First-principles data

optB88-vdW predicts that Ca2AgZn (P4/mmm, No. 123) has a volume of the unit cell of 99.16 Å³, a number of formula units Z of 1 and a volume per atom of 24.79 Å³.
PET-OMat-S+D3(BJ) (machine-learned potential) gives wurtzite GaN (P6_3mc, No. 186) a unit cell volume of 46.07 Å³ and a number of atoms in the cell of 4.